{"formula": "NbVPd₁₄", "sg": "#123", "xc": "r²SCAN", "abs(C_Q) for V [MHz]": 2.01, "V NQR frequency ν_NQR (highest line) [MHz]": 0.431}
{"formula": "chalcopyrite CuBSe₂", "case": "Mg_Cu center, in the growth limit that most favours this defect", "xc": "r2SCAN with HSE06 band edges", "midgap formation energy [eV]": 1.89}
{"formula": "alpha-quartz GeO₂", "sg": "#152", "case": "v_Ge–F_O center", "xc": "r²SCAN", "remark": "F_O–v_Ge can rearrange into a lower defect", "metastable ε(2−/−) − E_v [eV]": 3.48}
{"formula": "Hf₂VFeAl₂", "sg": "#63", "case": "(0 0 1) facet, slab: large", "xc": "r²SCAN", "r²SCAN adsorption energy of H [eV]": -1.11, "r²SCAN adsorption energy of S [eV]": -3.77, "r²SCAN adsorption energy difference ΔE_H* − ΔE_S* [eV]": 2.67}